- Li5BC2 (space group R-3m): r²SCAN cell volume (hexagonal axes) 215.0 Å³, number of atoms in the cell 24